r2SCAN+rVV10 gives orthorhombic BiAlSr (No. 62) a L* of 76, an a* value of -2, a CIE b* of 0.00 and a C* of 2.

r2SCAN meta-GGA predicts that Cs2PuF6 (P-3m1) has a total magnetic moment per atom of 0.4 μB per atom.

r2SCAN+rVV10 predicts that cubic Nb₃Au(100)/orthorhombic Y₃TaO₇(010) (remark: this method failed a lab check: work of separation) has an interface separation energy of 1.64 J m-2.

diffusion Monte Carlo on cohesion (with LDA's fixed nodes, against r2SCAN+rVV10) gives (BrOF2)(PF6) (Pna21) a ΔE_coh (DMC − DFT) of -0.23 eV atom⁻¹.

r2SCAN meta-GGA predicts that the tetragonal Tl₂Pd (332) surface (No. 140) has an E_vac − E_F of 3.8 eV.

r2SCAN meta-GGA gives KHgZnF6 (P-31c) a spin polarisation of the current of -100 %.

DFT-LDA gives cubic Zn₄ZrY (No. 216) (at the lattice parameters of YZrAl₄) a calculated E_g of 0.0 eV.

PBE0 gives the Al_Zr–Y_Hf center in ordered Hf₀.₅Zr₀.₅O₂ (No. 7) (modeled as an ordered alloy) a (0/2-) defect level above the top of the valence band of 1.87 eV.

r2SCAN shifted to the HSE06 gap gives BaNb2F12 (P1) a threshold energy for direct absorption of 1 per micrometer of 7.04 eV, a calculated energy difference ΔE (absorption onset minus band gap) of 0.10 eV, a threshold energy for direct absorption of 10 per micrometer of 7.54 eV, a direct-transition absorption coefficient α(589 nm) of 0.00 per μm and an ideal solar cell efficiency for a 0.5 μm thick absorber with direct absorption only of 0.0 %.

HSE06 hybrid DFT gives monoclinic ScSr₂F₇ (No. 14) a calculated E_g of 9.0 eV.

r2SCAN+rVV10 shifted to the HSE06 gap predicts that monoclinic BeCsI₃ (No. 12) has a long-wavelength index of refraction of 1.90, an ε_inf of 3.63, a real refractive index (589 nm) of 1.95, a static electronic birefringence of 0.035, a refractive-index anisotropy at 589 nm of 0.039 and an Abbe coefficient of 27.

r2SCAN meta-GGA gives orthorhombic Pt₃Pd₂Fe (No. 65) an absolute local spin moment on Fe including SOC of 3.49 μB, an absolute local spin moment on Pt including SOC of 0.35 μB and a total spin moment (SOC included) of 4.91 μB per formula unit.

r2SCAN meta-GGA gives tetragonal ordered Ca₃Mg₀.₅Zn₀.₅ (No. 139) a zz component of the Mg electric-field-gradient tensor in its principal axis system of -0.18 ×10²¹ V/m², an electric field gradient asymmetry η at the magnesium nucleus of 0.00, an absolute value of the nuclear quadrupole coupling constant of magnesium of 0.860 MHz, a Mg NQR frequency ν_NQR (highest line) of 0.258 MHz, a zz component of the Zn electric-field-gradient tensor in its principal axis system of 1.13 ×10²¹ V/m² and an electric field gradient asymmetry η at the zinc nucleus of 0.00.

r2SCAN meta-GGA gives orthorhombic GaZn₅Au₆ (No. 65) a resistivity–mean free path product along the worst axis of 10.3 ×10⁻¹⁶ Ω m².

r2SCAN meta-GGA predicts that MnCo3Zn2 (Cmmm) has a total magnetic moment per atom of 1.2 μB per atom.

r2SCAN meta-GGA gives a statistically disordered mixed crystal of InScO₃ (No. 206) a V/N of 13 Å³ per atom.

r2SCAN meta-GGA gives half-Heusler SnPdHf an elastic stiffness C11 of 205 GPa, an elastic stiffness C12 of 101 GPa and an elastic stiffness C44 of 74.9 GPa.

r2SCAN meta-GGA predicts that Y5Ni2Au2 (Cmce) has an average Bader volume of Y of 17.0 Å^3, an average Bader volume of Ni of 26.6 Å^3 and an average Bader volume of Au of 35.4 Å^3.

r2SCAN meta-GGA predicts that hexagonal Ga₃PdCa₂ (No. 194) has a reflectance at a wavelength of 450 nm of 54 %, a reflectance at a wavelength of 550 nm of 55 %, a reflectance at a wavelength of 633 nm of 61 % and a reflectance at a wavelength of 650 nm of 62 %.

HSE06 hybrid DFT gives orthorhombic AgZnSc₄Mg₄ (No. 65) a Θ_D (elastic) of 371.0 K.

BLYP predicts that Pb2SiGe2 (Cm) has a N(E) within ~0.2 eV of E_F of 0.165 states/eV per atom.

r2SCAN meta-GGA predicts that the (100) surface of DyHg6 (P4/mmm) has a specific surface energy of 0.5 J m-2.

HSE06 hybrid DFT predicts that trigonal Ir₂PdF₉ (No. 150) has a calculated E_g of 0.5 eV.

r2SCAN+rVV10 with HSE06 band edges predicts that the point defect Te_Hg in orthorhombic Cd₂HgTe₃ (No. 36) (growth conditions most conducive to defect formation) has a defect formation energy of the +2 charge state for E_F at the valence band edge of 1.02 eV, a defect formation energy of the +1 charge state for E_F at the valence band edge of 1.05 eV, a defect formation energy of the 0 charge state for E_F at the valence band edge of 1.30 eV, a defect formation energy of the -1 charge state for E_F at the valence band edge of 2.47 eV and a defect formation energy of the -2 charge state for E_F at the valence band edge of 3.38 eV.